First-principles data

La₂Au₄Ga₃Ge (space group P4̄m2) was studied in r2SCAN, where its unit cell volume equals 209.1 Å³, its number of atoms in the cell equals 10 and its volume per atom equals 20.91 Å³.
Rb₂BiNbO₆ (space group Fm3̄m) was studied in PET-OMAD-S (machine-learned potential), where its unit cell volume equals 559.9 Å³ and its number of atoms in the cell equals 40.
Within BLYP, Ca₂ZrTiO₆ (space group I4/m) is found to have a cell volume V of 254.5 Å³ and a number of atoms in the cell of 20.
Within r2SCAN, Ni₃Ge₂Sb (space group Cmcm) is found to have a unit cell volume of 356.9 Å³, a number of atoms in the cell of 24 and a volume per atom of 14.87 Å³.
Within r2SCAN, TiV₅ (space group P1̄) is found to have a unit-cell volume (6 atoms) of 83.88 Å³.
Within r2SCAN, zinc-blende CdS is found to have a volume of the conventional unit cell (Z = 4) of 202.7 Å³ and a volume per atom of 25.34 Å³.
Within r2SCAN, SrVGe3 (space group P63/mmc) is found to have a volume of the unit cell of 197.1 Å³ and a number of atoms in the cell of 10.
Within r2SCAN+rVV10, Nd₂MgSnO₆ (space group P2₁/c) is found to have a unit-cell volume of 250.6 Å³ and a number of formula units Z of 2.
Within r2SCAN+D4, GeSi₄H₂ (space group P3̄m1) is found to have a unit cell volume of 251.9 Å³ and a number of formula units Z of 2.
SnSi4C5 (space group P3m1) was studied in r2SCAN, where its unit cell volume equals 114.1 Å³ and its number of formula units Z equals 1.
Within MACE-MPA-0 (machine-learned potential), PbAl₂ZrO₆ (space group P4/mmm) is found to have a cell volume (Z = 1) of 105.5 Å³ and a volume per atom of 10.55 Å³.
Within rVV10, Tl₃CuNb₂Se₁₂ (space group P2₁/c) is found to have a unit cell volume (72 atoms) of 1980 Å³.
PdCoSb₄ (space group P2₁/c) was studied in MACE-MPA-0 (machine-learned potential), where its unit cell volume (Z = 2) equals 261.2 Å³.
Tl₂O (space group R3̄m) was studied in r2SCANh, where its volume of the conventional unit cell (hexagonal axes, Z = 6) equals 432.5 Å³.
Within r2SCAN, BeSO4 (space group Cc) is found to have a volume of the conventional unit cell (Z = 4) of 286.6 Å³.
Within r2SCAN, Hg₃P₂ (space group Pn3̄m) is found to have a volume of the conventional unit cell of 250.5 Å³, a number of formula units Z of 2 and a volume per atom of 25.05 Å³.